[DFT (r2SCAN)] PbSi2 (space group P3m1): cell volume V (12 atoms) = 309.8 Å³
[DFT (r2SCAN)] NbAs (space group Pnma): cell volume V (8 atoms) = 144.6 Å³, volume per atom = 18.08 Å³
[DFT (PBEsol)] CuSn4 (space group Ccce): cell volume V (20 atoms) = 466.6 Å³
[DFT (PBEsol)] ScAlIn2O6 (space group R3): cell volume V (hexagonal axes) = 339.4 Å³, number of atoms in the cell = 30
[PET-MAD-S 1.6 (machine-learned potential)] In2BAlN4 (space group Cm): cell volume V = 188.1 Å³, number of formula units Z = 2
[hybrid DFT (HSE06)] SrTiTeO6 (space group P312): cell volume V (9 atoms) = 124.9 Å³
[r²SCAN+U] Mn2MoO6 (space group P-31m): cell volume V (Z = 2) = 186.1 Å³
[DFT (PBEsol)] SrCaSnZrO6 (space group F-43m): cell volume V (Z = 4) = 542.7 Å³, volume per atom = 13.57 Å³